With DFT (r2SCAN), we obtain for a beryllium–boron defect pair (Be_{Si}–B_{C}) in 4H-carborundum (remark: B_C–Be_Si(+2) can rearrange into a lower defect; B_C–Be_Si(+2) has rearranged away from the named sites; B_C–Be_Si can rearrange into a lower defect) a metastable (2+/+) CTL above the VBM of 0.52 eV.
With DFT (r2SCAN), we obtain for a phosphorus–boron defect pair (P_{Si}–B_{Si}) in beta-trisilicon tetranitride in P6₃/m, No. 176 a metastable (0/-) CTL above the VBM of 4.31 eV, a metastable (-/2-) CTL above the VBM of 3.19 eV and a metastable (2-/3-) CTL above the VBM of 4.91 eV.
With DFT (r2SCAN), we obtain for a strontium–fluorine defect pair (Sr_{Hf}–F_{O}) in hafnium dioxide in Pca2₁, No. 29 (remark: the host may rearrange around F_O–Sr_Hf(+1)) a metastable (+/0) CTL above the VBM of 0.21 eV.
With DFT (r2SCAN), we obtain for a nitrogen–nitrogen defect pair (N_{O}–N_{O}) in indium gallium zinc oxide in P2/m, No. 10 (an ordered alloy) a metastable (+/0) CTL above the VBM of 1.04 eV and a metastable (0/-) CTL above the VBM of 1.25 eV.
Calculations on Ge on Al's site next to Ge on Al's site in wurtzite AlN in P63mc with DFT (r2SCAN) yield a metastable (2+/+) CTL above the VBM of 3.89 eV, a metastable (+/0) CTL above the VBM of 3.15 eV and a metastable (0/-) CTL above the VBM of 4.70 eV.
Calculations on a sodium–magnesium defect pair (Na_{Cu}–Mg_{Cu}) in dicopper oxide in Pn3̄m, No. 224 with hybrid DFT (HSE06) (remark: the host may rearrange around Mg_Cu–Na_Cu(0)) yield a metastable (+/0) CTL above the VBM of 1.90 eV and a metastable (+/0) CTL below the CBM of 0.13 eV.
With DFT (r2SCAN), we obtain for a vacancy–vacancy defect pair (v_{As}–v_{Al}) in B3 aluminium arsenide a metastable (0/-) CTL above the VBM of 0.99 eV and a metastable (-/2-) CTL above the VBM of 0.88 eV.
With hybrid DFT (HSE06), we obtain for a vacancy–silicon defect pair (v_{O}–Si_{Zr}) in monoclinic zirconium oxide in P2₁/c, No. 14 a metastable (2+/+) CTL above the VBM of 4.25 eV, a metastable (2+/+) CTL below the CBM of 0.96 eV, a metastable (+/0) CTL above the VBM of 3.82 eV and a metastable (+/0) CTL below the CBM of 1.39 eV.